{"compound": "Cs3Ag2MgBr9", "space_group": "P-3m1", "method": "r²SCAN+rVV10", "shortest Mg–Br distance [angstrom]": 2.66, "shortest Ag–Br distance [angstrom]": 2.67, "shortest Cs–Br distance [angstrom]": 3.78}
{"compound": "SrY4S6", "space_group": "Cmcm", "method": "r2SCAN", "bulk modulus [GPa]": 73}
{"compound": "cubic Cu(100) on an orthorhombic Si2N2O(110) substrate", "method": "r²SCAN+rVV10 with HSE06 band edges", "remark": "this method failed a lab check: a barrier's change between two metals on one substrate", "electron barrier height [eV]": 4.02, "hole barrier height [eV]": 2.63}
{"compound": "cesium hexabromouranate(IV)", "space_group": "Fm-3m", "system": "Gd_U, sublattice concentration 1/4", "method": "PBEsol+SOC", "remark": "doubtful", "M_tot per cell [μ_B]": 10.88, "max. atomic spin moment ms [μ_B]": 6.728, "largest orbital moment magnitude on any atom [μ_B]": 2.442}
{"compound": "orthorhombic Ca2Ge(001) covered by tetragonal CoF2(100)", "method": "r²SCAN+rVV10 with HSE06 band edges", "VBO (CoF2 − Ca2Ge) [eV]": -2.94, "CBO (CoF2 − Ca2Ge) [eV]": 1.33}
{"compound": "CaY2Pt3", "space_group": "P4/mmm", "method": "r2SCAN", "electronic DOS in a window of about ±0.2 eV centered on the Fermi energy [states/eV per atom]": 0.451, "Drude plasma energy ħω_p averaged over directions [eV]": 6.279, "intraband plasma frequency ωp (E ∥ ab) [eV]": 6.316, "c-axis Drude plasma frequency [eV]": 6.204, "ρ0λ averaged over transport directions [10⁻¹⁶ Ω m²]": 10.84, "basal-plane ρλ [10⁻¹⁶ Ω m²]": 10.51}
{"compound": "LiMg6Ni", "space_group": "I4/mmm", "method": "r2SCAN", "enthalpy of formation [eV/atom]": -0.04}
{"compound": "Mg2Ni3Si2", "space_group": "Pmma", "method": "r2SCAN", "small-sphere absorption in water over the 400–700 nm range [μm²/μm³]": 21, "small-sphere absorption in water over the 700–1350 nm range [μm²/μm³]": 4.6}
{"compound": "Mn5O8", "space_group": "C2/m", "method": "r²SCAN+U", "enthalpy of formation [eV/atom]": -1.92}
{"compound": "Ba6TeSe3S2", "space_group": "C2/m", "system": "T/K = 600", "method": "r²SCAN+rVV10", "intragrain lattice thermal conductivity along a for a grain size of 100 nm [W m⁻¹ K⁻¹]": 1.1, "κL ∥ b (within one 100 nm grain) [W m⁻¹ K⁻¹]": 1.3, "lattice thermal conductivity along the c axis within a single 100 nm grain [W m⁻¹ K⁻¹]": 1.2}
{"compound": "(112) GeNbO4 surface", "space_group": "I41md", "method": "r2SCAN", "surface formation energy [J/m2]": 0.56}
{"compound": "La12Ru6Bi", "space_group": "Im-3", "method": "r2SCAN", "average Bader charge of La [e]": 0.94, "average Bader charge of Ru [e]": -1.51, "average Bader charge of Bi [e]": -1.64}